Simulation summary

crystal	symmetry	case	method	remark	result
double perovskite Ba2InNbO6	-	O vacancy	the study of a defect in HSE06 (with r²SCAN's lattice and size correction)	-	donor level below the CBM (HSE06) 2.02 eV; E_A − E_VBM of the defect (HSE06) 4.25 eV; HSE06 energy separation between the deepest anion vacancy level and the nearer band edge 2.02 eV
YScN2	R-3m	Te on N's site	a hydrogen-like model (on r²SCAN's band mass)	a hydrogen-like estimate	donor level below the CBM (HSE06) 0.00 eV; distance of the deepest charge transition level from the closer band edge, calculated with HSE06 0.00 eV
Ba2Y2O5	C2/m, monoclinic	Mo-on-Y substitution	the study of a defect in HSE06 (with r²SCAN's lattice and size correction)	-	donor level below the CBM (HSE06) 1.17 eV; distance of the deepest charge transition level from the closer band edge, calculated with HSE06 1.69 eV
Na3ErV2O8	P21/c	Hg on Na's site	the study of a defect in HSE06 (with r²SCAN's lattice and size correction)	4f levels left out	donor level below the CBM (HSE06) 2.17 eV; E_A − E_VBM of the defect (HSE06) 3.22 eV; distance of the deepest charge transition level from the closer band edge, calculated with HSE06 2.17 eV